DFT results

Cs4Au2AsSb (space group Amm2) by r²SCAN0 -> calculated E$_g$ (direct) 2.503 eV
UPt (space group Cmcm) by r2SCAN -> total magnetic moment per atom 0.00 Bohr magnetons per atom [observed: saturation moment per atom = 0.113 μB (CrB type)]
monoclinic Ag$_6$BaTe$_4$ (space group Cm, No. 8) by r²SCAN+rVV10 -> V/N 27.0 Å3/atom
trigonal Cl$_6$NiRbTl (space group P312, No. 149) by r²SCAN+U+rVV10 -> mean Rb Bader volume 28.5 Å^3, mean Tl Bader volume 17.7 Å^3, mean Ni Bader volume 10.2 Å^3, mean Cl Bader volume 31.0 Å^3